Computed values

ZnSbF7 (space group Imma), electrons; HSE06 + SOC; peak thermoelectric power factor per relaxation time at room temperature: 3.5 ×10¹⁰ W/(m K² s); peak thermoelectric power factor per relaxation time at 600 K: 9.5 ×10¹⁰ W/(m K² s); peak thermoelectric power factor per relaxation time at 900 K: 17 ×10¹⁰ W/(m K² s)
Cu2ZnSnSeS3 (space group P1); DFT-r2SCAN; electron effective mass: 0.12 m_e
AgF (space group P63/mcm); DFT-r2SCAN; energy separation between the two highest valence bands: 0.00 eV
V4Cr2Ga (space group R-3m); DFT-r2SCAN; size of the Ga NMR quadrupolar coupling C_Q: 5.98 MHz; Ga NQR frequency ν_NQR (highest line): 2.99 MHz